When cubic LaS(100) deposited on trigonal BaMg2P2(10-11) is calculated with r2SCAN+rVV10 with HSE06 band edges (remark: this method failed a lab check: a barrier's change between two metals on one substrate), the electron barrier is 0.16 eV and the hole barrier is 1.60 eV.